When HfZrNi in Fmmm is calculated with r2SCAN, the cell volume is 432.0 Å³, the number of atoms in the cell is 24 and the volume per atom is 18.00 Å³. When Cu2SiSeS2 in Imm2 is calculated with B3LYP, the cell volume is 239.0 Å³, the number of atoms in the cell is 12 and the volume per atom is 19.92 Å³. We ran r2SCAN+rVV10 on Co5RhSe12 in C2/m, no. 12 and found that its cell volume is 666.4 Å³ and its number of formula units Z is 2. We ran HSE06 on AlIrLiTa in F-43m, no. 216 and found that its cell volume is 228.5 Å³, its number of atoms in the cell is 16 and its volume per atom is 14.28 Å³. We ran r2SCAN on ilmenite CdO3Sn and found that its cell volume (hexagonal axes) is 393.3 Å³ and its number of atoms in the cell is 30. When In2Nb5V in I4/mmm, no. 139 is calculated with r2SCAN-L, the cell volume is 294.7 Å³ and the number of atoms in the cell is 16. When C10H7F2N3O in P-1 is calculated with r2SCAN+rVV10, the cell volume (Z = 2) is 448.5 Å³. When CdPbSSe in Cm, no. 8 is calculated with PBEsol, the cell volume (16 atoms) is 381.5 Å³ and the volume per atom is 23.84 Å³. We ran rVV10 on MoS5SeTi2 in P3m1, no. 156 and found that its cell volume (9 atoms) is 175.9 Å³. We ran PW91 on Ge5C3 in P-43m and found that its cell volume (Z = 1) is 120.9 Å³ and its volume per atom is 15.12 Å³. We ran vdW-DF-cx on SbSiTe3 in R-3, no. 148 and found that its cell volume (hexagonal axes) is 938.7 Å³, its number of formula units Z is 6 and its volume per atom is 31.29 Å³. We ran PBEsol on cubic perovskite NiO3Sr and found that its cell volume (5 atoms) is 54.18 Å³. We ran PET-OMat-S (machine-learned potential) on Hf2NZr in C2, no. 5 and found that its cell volume is 283.6 Å³ and its number of formula units Z is 4. When BiNbO4 in C2/c, no. 15 is calculated with HSE06, the cell volume (24 atoms) is 313.7 Å³. When AgNiSb in Pna21 is calculated with PBE, the cell volume is 440.6 Å³ and the number of atoms in the cell is 24. When Cl8Co2Rb3 in R-3m, no. 166 is calculated with r2SCAN+U+rVV10, the cell volume (hexagonal axes) is 1132 Å³, the number of formula units Z is 3 and the volume per atom is 29.02 Å³. We ran PBEsol on ordered CdTe0.5Se0.5 in P-4m2, no. 115 and found that its cell volume is 124.6 Å³ and its number of atoms in the cell is 4. When wurtzite GeSi in P63mc, no. 186 is calculated with MACE-MPA-0 (machine-learned potential), the cell volume is 87.48 Å³ and the number of formula units Z is 2. When KBeB2N3 in R-3c is calculated with r2SCAN, the cell volume (hexagonal axes, 42 atoms) is 565.3 Å³. When Ta2FeRh in P4/mmm is calculated with r2SCAN, the cell volume (4 atoms) is 60.44 Å³. When Ba2SnO4 in I4/mmm is calculated with PBE, the cell volume is 239.8 Å³ and the number of formula units Z is 2. When MnGeAs2 in I-42d is calculated with revPBE, the cell volume is 388.5 Å³ and the number of atoms in the cell is 16. When BaMnIn3 in Pm-3m is calculated with HSE06 (remark: doubtful), the cell volume is 144.3 Å³ and the number of atoms in the cell is 5. We ran LDA on BrI5Rb2Si in I4mm, no. 107 and found that its cell volume (Z = 2) is 631.8 Å³.